Calculated properties

Crystal & Symmetry & Case & Theory & Remark & Result & observed \\
\hline
Sc3Mg2 & P4/mmm & - & r2SCAN meta-GGA & - & orbital-resolved DOS at E$_{F}$ for Sc 3d (eV⁻¹ per Sc atom) 1.15 & - \\
PtFeTi$_{2}$ & P4/mmm, no. 123 & - & DFT (PBEsol) & - & single-crystal elastic constant C13 161.2 GPa; single-crystal elastic constant C33 310.9 GPa; single-crystal elastic constant C44 31.61 GPa; Hill-averaged Poisson ratio 0.381; longitudinal sound speed in the polycrystalline material 5.195 km s⁻¹; transverse sound velocity v$_{t}$ of the polycrystalline aggregate 2.277 km s⁻¹ & - \\
monoclinic molybdenum dioxide (010)/trigonal CaMg$_{2}$Bi$_{2}$(0001) stack & - & - & r2SCAN+rVV10 & this method failed a lab check: work of separation & work of separation 1.07 J/m^2 & - \\
rock-salt PbTe & Fm-3m & Pb on Te's site, in the growth that favours it most & r2SCAN+rVV10 with HSE06 band edges & - & E$_{form}$ at the VBM (q = +4) -0.14 eV; E$_{form}$ at the VBM (q = +3) 0.51 eV; E$_{form}$ at the VBM (q = +1) 1.01 eV; E$_{form}$ at the VBM (q = 0) 1.47 eV; E$_{form}$ at the VBM (q = -1) 1.95 eV; E$_{form}$ at the VBM (q = -2) 2.44 eV & - \\
BiTl$_{3}$Se$_{4}$ & R-3m, no. 166 & - & HSE06 hybrid DFT & - & calculated E$_{g}$^dir 0.33 eV; calculated E$_{g}$ (with SOC) 0.09 eV; calculated direct gap E$_{g}$,dir with spin-orbit coupling included 0.09 eV & - \\
GaMnSr$_{2}$Te$_{5}$ & Cmc2$_{1}$, no. 36 & - & r2SCAN+rVV10 & - & D(E$_{F}$) 0.16 per eV per atom & - \\
SbTe & P-3m1, no. 164 & - & r2SCAN+rVV10 & - & D(E$_{F}$) 0.018 per eV per atom & - \\
In$_{3}$Hf & Fmmm, no. 69 & - & HSE06 hybrid DFT & - & calculated band gap E$_{g}$ 0.00 eV & - \\
AlRuCrZr & F-43m, no. 216 & - & r2SCAN meta-GGA & - & average Bader volume per Zr atom 13.3 Å3; average Bader volume per Cr atom 14.6 Å3; average Bader volume per Ru atom 24.6 Å3; average Bader volume per Al atom 10.4 Å3 & - \\
tetragonal rutile SnO$_{2}$ & - & for T = 300 K & r2SCAN meta-GGA & - & lattice thermal conductivity along the a axis 39 W/m-K; κ$_{ph}$ ∥ b 39 W/m-K; c-axis lattice thermal conductivity 59 W/m-K & thermal conductivity 55 W/(m K) (rutile, in the basal plane), thermal conductivity 51.4 W/(m K) (tetragonal, single crystal, along c, 298 K, laser flash) \\
RbH$_{3}$FPO$_{4}$ & Pna2$_{1}$, no. 33 & - & r2SCAN meta-GGA & - & vibrational contribution to the free energy at 50 K 138 meV atom⁻¹; vibrational contribution to the free energy at 100 K 135 meV atom⁻¹; vibrational contribution to the free energy at 200 K 122 meV atom⁻¹; vibrational contribution to the free energy at 298 K 105 meV atom⁻¹; vibrational contribution to the free energy at 600 K 24 meV atom⁻¹; vibrational contribution to the free energy at 1000 K -128 meV atom⁻¹ & - \\
Si–H glass (55 at.% Si and 45 at.% H, 2.042 g/cm3) & - & - & r2SCAN+rVV10 & a learned potential made the glass; this method failed its lab check; its conductivities tend to be low & k$_{AF}$ (T = 100 K) 0.329 W/m-K; k$_{AF}$ (T = 150 K) 0.415 W/m-K; k$_{AF}$ (T = 200 K) 0.473 W/m-K; k$_{AF}$ (T = 250 K) 0.514 W/m-K; k$_{AF}$ (T = 400 K) 0.579 W/m-K; k$_{AF}$ (T = 500 K) 0.599 W/m-K & - \\
PdSb & P2$_{1}$/m, no. 11 & - & r2SCAN meta-GGA & - & ρλ product along the least favorable axis 13.7 ×10⁻¹⁶ Ω m² & - \\
ordered Mg$_{0.75}$Hg$_{0.25}$Te & P-43m, no. 215 & n-type conduction & r2SCAN + SOC & - & maximum PF/τ at 300 K 3.2 ×10¹⁰ W/(m K² s); maximum PF/τ at 600 K 8.8 ×10¹⁰ W/(m K² s); maximum PF/τ at 900 K 16 ×10¹⁰ W/(m K² s) & - \\
BaZn2Si2O7 & Cmcm & - & r2SCAN meta-GGA & - & maximum directional lattice thermal conductivity at 300 K from the Boltzmann transport equation with r2SCAN 3.39 W/m-K & - \\
Pd2TbGe2 & I4/mmm, No. 139 & - & r2SCAN meta-GGA & - & D(E$_{F}$) 0.46 per eV per atom & - \\